Computed values

| compound | symmetry | method | result |
|---|---|---|---|
| MgAl2SnO6 | P-3m1 | SevenNet-0 (machine-learned potential) | volume of the conventional unit cell 119.4 Å³; number of formula units Z 1 |
| Fe2O5V | Cc | r²SCAN+U | volume of the conventional unit cell 330.9 Å³; number of formula units Z 4; volume per atom 10.34 Å³ |
| CeHf6N3O9 | P1 | r²SCAN | volume of the conventional unit cell (Z = 1) 239.4 Å³ |
| Sc3SiC | Pm-3m | HSE | volume of the conventional unit cell 85.75 Å³; number of formula units Z 1; volume per atom 17.15 Å³ |
| InSSb | C2/m | r²SCAN+rVV10 | volume of the conventional unit cell 353.6 Å³; number of formula units Z 4 |
| Au4Zn2Sn3 | C2/m | r²SCAN | volume of the conventional unit cell (18 atoms) 376.6 Å³ |
| 1T-TaTe2 | P-3m1 | rev-vdW-DF2 | volume of the conventional unit cell (3 atoms) 80.57 Å³ |
| ScHfCu4Ga2 | P4/mmm | MACE-MPA-0 (machine-learned potential) | volume of the conventional unit cell 122.0 Å³; number of formula units Z 1 |